When SrCaBiI [R-3m] is calculated with r²SCAN+rVV10, the theoretical minimum direct band gap with spin-orbit coupling is 1.99 eV.

We ran DFT (r2SCAN) on tetragonal GaO$_{4}$Ta [No. 109] and found that its theoretical minimum direct band gap with spin-orbit coupling is 2.93 eV.

We ran r²SCAN+rVV10 on rhombohedral Cl$_{6}$SnSrTl$_{2}$ [No. 146] and found that its theoretical minimum direct band gap with spin-orbit coupling is 3.25 eV.

We ran r²SCAN+rVV10 on orthorhombic BaCl$_{8}$In$_{2}$Th [No. 47] and found that its theoretical minimum direct band gap with spin-orbit coupling is 2.66 eV.